Computed values

At the r2SCAN meta-GGA level, orthorhombic Mg-Ti-Pt compound Mg5TiPt6 (Immm, No. 71) shows a N(EF) with SOC of 0.30 per eV per atom and an atomization energy per atom with SOC of 4.57 eV atom⁻¹.
At the r2SCAN meta-GGA level, orthorhombic La-Cu-Au compound La6Cu2Au (Immm, No. 71) shows a N(EF) with SOC of 1.02 per eV per atom.
At the r2SCAN meta-GGA level, hexagonal Yb2Fe17 shows a N(EF) with SOC of 1.03 per eV per atom.
According to r²SCAN+rVV10, monoclinic GeIrS3 (P21/m, No. 11) has a N(EF) with SOC of 0.25 per eV per atom.
At the r2SCAN meta-GGA level, tetragonal LaAu3Si (lanthanum gold silicide) (I4mm, No. 107) shows a N(EF) with SOC of 0.49 per eV per atom.
According to r2SCAN meta-GGA, Ta2V3W6 (C2/m) has a N(EF) with SOC of 0.65 per eV per atom and an atomization energy per atom with SOC of 6.82 eV atom⁻¹.
At the r²SCAN+U level, monoclinic YbV(AsO4)2 (C2/m, No. 12) shows a N(EF) with SOC of 0.47 per eV per atom.
According to r2SCAN meta-GGA, Ta15Ru (Pm-3m) has a N(EF) with SOC of 1.14 per eV per atom and an atomization energy per atom with SOC of 7.50 eV atom⁻¹.
At the r2SCAN meta-GGA level, monoclinic Fe-Pt compound FePt (Cm, No. 8) shows a N(EF) with SOC of 0.63 per eV per atom and an atomization energy per atom with SOC of 5.11 eV atom⁻¹.
At the r2SCAN meta-GGA level, tetragonal Mg-Pt compound MgPt3 (I4/mmm, No. 139) shows a N(EF) with SOC of 0.75 per eV per atom and an atomization energy per atom with SOC of 4.86 eV atom⁻¹.
At the r2SCAN meta-GGA level, tetragonal Mg-Hf-Pt-Zn compound MgHfPt4Zn2 (P4/mmm, No. 123) shows a N(EF) with SOC of 0.28 per eV per atom and an atomization energy per atom with SOC of 4.74 eV atom⁻¹.
According to r2SCAN meta-GGA, monoclinic In2Hf3S6 (indium hafnium sulfide) (C2/m, No. 12) has a N(EF) with SOC of 0.33 per eV per atom.